{"formula": "crystalline W₃AlN₄ electrode on a-Al₂O₃, with 7 O/nm² at the interface", "xc": "r2SCAN with HSE06 band edges", "remark": "a learned potential made the glass; doubtful", "Schottky barrier to the valence band [eV]": 2.927}
{"formula": "Mo3Ba on amorphous ZrO2", "xc": "r2SCAN with HSE06 band edges", "remark": "a learned potential made the glass; doubtful", "Schottky barrier to the valence band [eV]": 4.297}
{"formula": "largely disordered Al₃Ru electrode on a-Al₂O₃, with 2 O/nm² at the interface", "xc": "r2SCAN with HSE06 band edges", "remark": "a learned potential made the glass; doubtful", "Schottky barrier to the valence band [eV]": 4.602}
{"formula": "a-Pr₀.₇Ga₀.₃O₁.₅–GaN interface", "xc": "r2SCAN with hybrid band edges", "remark": "a learned potential made the glass; 4f levels left out", "VBO (GaN relative to Pr₀.₇Ga₀.₃O₁.₅) [eV]": 0.628}
{"formula": "AuSi3 on amorphous ZrO2", "xc": "r2SCAN with HSE06 band edges", "remark": "a learned potential made the glass; doubtful", "Schottky barrier to the valence band [eV]": 4.02}
{"formula": "largely disordered Hf3Be on amorphous HfO2 with 7 O/nm² between them", "xc": "r2SCAN with HSE06 band edges", "remark": "a learned potential made the glass; doubtful", "Schottky barrier to the valence band [eV]": 4.578}
{"formula": "crystalline Pd on amorphous HfO2 with 2 O/nm² between them", "xc": "r2SCAN with HSE06 band edges", "remark": "a learned potential made the glass; doubtful", "Schottky barrier to the valence band [eV]": 2.267}
{"formula": "amorphous Hf0.6Ba0.4O1.6 on 4H-SiC", "xc": "r2SCAN with hybrid band edges", "remark": "a learned potential made the glass", "VBO (4H-SiC relative to Hf₀.₆Ba₀.₄O₁.₆) [eV]": 2.05}
{"formula": "TaSi electrode on a-HfO₂", "xc": "r2SCAN with HSE06 band edges", "remark": "a learned potential made the glass; doubtful", "Schottky barrier to the valence band [eV]": 3.864}
{"formula": "a-Ti₀.₉Mg₀.₁O₁.₉–GaN interface", "xc": "r2SCAN with hybrid band edges", "remark": "a learned potential made the glass", "VBO (GaN relative to Ti₀.₉Mg₀.₁O₁.₉) [eV]": 0.902}
{"formula": "Sn₃Ru electrode on a-Al₂O₃", "xc": "r2SCAN with HSE06 band edges", "remark": "a learned potential made the glass; doubtful", "Schottky barrier to the valence band [eV]": 3.91}
{"formula": "crystalline NbC electrode on a-ZrO₂, with 2 O/nm² at the interface", "xc": "r2SCAN with HSE06 band edges", "remark": "a learned potential made the glass; doubtful", "Schottky barrier to the valence band [eV]": 3.067}
{"formula": "amorphous Y0.6B0.4O0.91N0.39 on GaN", "xc": "r2SCAN with hybrid band edges", "remark": "a learned potential made the glass", "VBO (GaN relative to Y₀.₆B₀.₄O₀.₉₁N₀.₃₉) [eV]": -0.006}
{"formula": "Sc/CdTe(001) contact", "xc": "r2SCAN with HSE06 band edges", "remark": "this method failed a lab check: a barrier's change between two contacts on one III–V crystal; this method failed a lab check: a barrier's change between two nitrides or other such compounds on Si or Ge", "Schottky barrier to the valence band [eV]": 1.40}
{"formula": "MoPd electrode on a-ZrO₂", "xc": "r2SCAN with HSE06 band edges", "remark": "a learned potential made the glass; doubtful", "Schottky barrier to the valence band [eV]": 3.53}
{"formula": "CaBi₂/ZnO(10-10) contact", "xc": "r2SCAN with HSE06 band edges", "remark": "this method failed its lab check", "Schottky barrier to the valence band [eV]": 2.61}
{"formula": "crystalline Re₃Ta electrode on a-Al₂O₃, with 4.5 O/nm² at the interface", "xc": "r2SCAN with HSE06 band edges", "remark": "a learned potential made the glass; doubtful", "Schottky barrier to the valence band [eV]": 3.634}
{"formula": "amorphous Nb0.6Si0.4O2.3 on 4H-SiC", "xc": "r2SCAN with hybrid band edges", "remark": "a learned potential made the glass", "VBO (4H-SiC relative to Nb₀.₆Si₀.₄O₂.₃) [eV]": 2.658}
{"formula": "Hf₃Nb electrode on a-HfO₂", "xc": "r2SCAN with HSE06 band edges", "remark": "a learned potential made the glass; doubtful", "Schottky barrier to the valence band [eV]": 4.298}
{"formula": "a-P₀.₈Nb₀.₂O₂.₅–GaN interface", "xc": "r2SCAN with hybrid band edges", "remark": "a learned potential made the glass", "VBO (GaN relative to P₀.₈Nb₀.₂O₂.₅) [eV]": 0.62}
{"formula": "largely disordered PtZr electrode on a-Al₂O₃", "xc": "r2SCAN with HSE06 band edges", "remark": "a learned potential made the glass; doubtful", "Schottky barrier to the valence band [eV]": 4.565}
{"formula": "amorphous Si0.6Al0.4O1.8 on 4H-SiC", "xc": "r2SCAN with hybrid band edges", "remark": "a learned potential made the glass", "VBO (4H-SiC relative to Si₀.₆Al₀.₄O₁.₈) [eV]": 3.51}
{"formula": "Pd₃Cr electrode on a-SiO₂", "xc": "r2SCAN with HSE06 band edges", "remark": "a learned potential made the glass; doubtful", "Schottky barrier to the valence band [eV]": 4.654}
{"formula": "crystalline Re₃Os electrode on a-HfSiO₄", "xc": "r2SCAN with HSE06 band edges", "remark": "a learned potential made the glass; doubtful", "Schottky barrier to the valence band [eV]": 4.092}